1. Na2Ba9Sn3O4 (Cmmm): r2SCAN+rVV10 unit cell volume 1092 Å³, number of formula units Z 2
2. Cu3Ti-type Cu3Sn: PBEsol volume of the conventional unit cell (Z = 2) 111.1 Å³
3. Nb2W6Mo3 (C2/m): r2SCAN unit cell volume (Z = 2) 355.3 Å³, volume per atom 16.15 Å³
4. CsK2P (Fm-3m): PET-MAD-S 1.6 (machine-learned potential) cell volume V 534.1 Å³, number of formula units Z 4
5. AgAuNiBi (P3m1): rev-vdW-DF2 cell volume (4 atoms) 77.78 Å³
6. HgPbS2 (P-4m2): vdW-DF-cx cell volume V 121.0 Å³, number of formula units Z 1, volume per atom 30.25 Å³
7. RbMoIn2F6 (Fm-3m): r2SCAN volume of the unit cell (Z = 4) 797.1 Å³
8. trigonal trimagnesium dibismuthide: PBEsol volume of the conventional unit cell (5 atoms) 137.6 Å³